{"formula": "L10 CoPt", "sg": "P4/mmm", "case": "neutral Vac_{Pt} defect, Pt-rich conditions", "xc": "r2SCAN", "formation energy of the unrelaxed defect [eV]": 2.25}
{"formula": "Zr3OsB4", "sg": "Pmmm", "xc": "r2SCAN", "D_calc [g cm⁻³]": 8.68, "energy relative to competing phases [meV/atom]": 46, "energy of cohesion [eV atom⁻¹]": 7.15, "N(EF) [per eV per atom]": 0.19}